DFT results

Q: What does r2SCAN+rVV10 give for the cubic Au (111)/rhombohedral AgScO2 (0001) interface, coincidence cell 2 (remark: this method failed a lab check: work of separation)?
A: The work of interfacial separation is 1.64 J/m2.

Q: What does r2SCAN+rVV10 give for the trigonal SiTe2 (0001)/rhombohedral MoS2 (0001) interface (remark: this method failed a lab check: work of separation)?
A: The work of interfacial separation is 0.310 J/m2.

Q: What does r2SCAN+rVV10 give for P-3m1 Pr2O2S(0001) on Fm-3m CeO2(111)?
A: The work of interfacial separation is 2.00 J/m2, the shortest interfacial contact distance is 2.41 angstrom and the interface dipole potential is -0.594 eV.

Task: estimate the r2SCAN+rVV10 result for I41/a CaWO4(001) on P4/nmm WO3(001).
Answer: work of interfacial separation 0.690 J/m2, shortest interfacial contact distance 2.23 angstrom and interface dipole potential -0.681 eV